Simulation summary

Y6LuScO2 [Fm-3m, cubic] by r2SCAN meta-GGA => frequency of the lowest Γ-point optical mode (negative values denote imaginary frequencies) 49.25 1/cm
ordered Cd0.75Hg0.25S0.5Se0.5 [R3m, rhombohedral], strained +1.12% in shear between [0001] and [11-20] by DFT (PBEsol) => frequency of the lowest Γ-point optical mode (negative values denote imaginary frequencies) 21.36 1/cm
CaIr2SiGe [I4mm, tetragonal], biaxially strained by +2% in the (100) plane by PET-OMat-S (machine-learned potential) => frequency of the lowest Γ-point optical mode (negative values denote imaginary frequencies) 112.8 1/cm
W2GaC [R3m] by DFT (PBEsol) => frequency of the lowest Γ-point optical mode (negative values denote imaginary frequencies) 99.06 1/cm
stannite-type Cu2MnSnSe4, biaxially strained by +2% in the (001) plane by DFT (PBEsol) => frequency of the lowest Γ-point optical mode (negative values denote imaginary frequencies) 53.78 1/cm
HfNbCr4 [F-43m, cubic], biaxially strained by -1.5% in the (110) plane by r2SCAN meta-GGA => frequency of the lowest Γ-point optical mode (negative values denote imaginary frequencies) 174.8 1/cm
Ga3BP4 [P-4m2, tetragonal], biaxially strained by +2.25% in the (001) plane by MACE-MPA-0+D3(BJ) (machine-learned potential) => frequency of the lowest Γ-point optical mode (negative values denote imaginary frequencies) 79.71 1/cm
Ga2Al3P4As [Imm2], -2.4% biaxial strain in the (010) plane by DFT (PBEsol) => frequency of the lowest Γ-point optical mode (negative values denote imaginary frequencies) 74.15 1/cm
NiCuAl [Amm2, orthorhombic], cell parameters taken from NiCuGa by r2SCAN meta-GGA => frequency of the lowest Γ-point optical mode (negative values denote imaginary frequencies) 68.35 1/cm
BaCaBeSb2 [Cmc2_1, orthorhombic], pressure: 2 GPa by PET-MAD-S 1.6+D3(BJ) (machine-learned potential) => frequency of the lowest Γ-point optical mode (negative values denote imaginary frequencies) 58.24 1/cm
ordered Sn0.5Ge0.25Si0.25 [P-6m2, hexagonal] by DFT (PBEsol) => frequency of the lowest Γ-point optical mode (negative values denote imaginary frequencies) 34.69 1/cm
SrLaAg2Bi2 [P-3m1] by HSE06 hybrid DFT => frequency of the lowest Γ-point optical mode (negative values denote imaginary frequencies) 44.79 1/cm
LiRh2Al [Fm-3m], on the lattice of MnRh2Al by HSE06 hybrid DFT => frequency of the lowest Γ-point optical mode (negative values denote imaginary frequencies) 162.4 1/cm
AgSc4Zr [P4/mmm, tetragonal] by DFT (PBEsol) => frequency of the lowest Γ-point optical mode (negative values denote imaginary frequencies) 63.05 1/cm, ρ_ph(300 K) in the ab plane 67.26 micro-ohm cm, phonon-induced electrical resistivity in the c direction at room temperature 125.1 micro-ohm cm, λ_ep 0.628, electron mean free path at room temperature 2.089 nm
ordered In0.25Ga0.5Al0.25Sb [P-42m, tetragonal] by PET-MAD-S 1.6 (machine-learned potential) => frequency of the lowest Γ-point optical mode (negative values denote imaginary frequencies) 45.91 1/cm, κ_l,avg (300 K) 17.51 W/m-K, 300 K lattice thermal conductivity (LTC) transverse to the c axis 17.57 W/m-K, c-axis phonon thermal conductivity κ_ph at room temperature 17.38 W/m-K, isotopically pure lattice thermal conductivity κ_pure at room temperature, averaged over x, y and z 17.68 W/m-K
NbMoN [P31m] by MACE-MPA-0 (machine-learned potential) => frequency of the lowest Γ-point optical mode (negative values denote imaginary frequencies) 90.74 1/cm